formula  space group  functional  result
Al3CuNiCo  #63  r²SCAN  unit cell volume 292.1 Å³; number of formula units Z 4
NiBaSe3  #194  r²SCAN  unit cell volume (Z = 2) 246.3 Å³
skippenite (Bi2Se2Te)  R-3m  PBE+D3(BJ)  unit cell volume (hexagonal axes, Z = 3) 447.1 Å³
rock-salt HfC  Fm-3m  revPBE  unit cell volume 101.8 Å³; number of atoms in the cell 8